Computed values

PBE run on hafnium niobium oxide (HfNb2O7) (P63/mmc) finished: unit-cell volume (Z = 2) = 456.6 Å³, volume per atom = 22.83 Å³
r2SCAN run on half-Heusler NiVSb finished: cell volume V (Z = 4) = 202.0 Å³
PBEsol run on intermetallic MgZrRh2 (Fm-3m) finished: unit cell volume = 253.6 Å³, number of formula units Z = 4
LDA run on trititanium tetranitride (C2/m) finished: unit cell volume = 143.2 Å³, number of formula units Z = 2
r2SCAN run on Ca3Ga3Si2NbO14 (P321) finished: unit-cell volume = 282.7 Å³, number of atoms in the cell = 23
PBEsol run on Ga5N2As3 (R3m) finished: cell volume V (hexagonal axes, 30 atoms) = 535.6 Å³, volume per atom = 17.85 Å³
r2SCANh run on Sn7Sr8TeO24 (P-1) finished: unit cell volume = 534.4 Å³, number of atoms in the cell = 40, volume per atom = 13.36 Å³
PBEsol run on NbAl4 (Cm) finished: cell volume V (Z = 6) = 503.9 Å³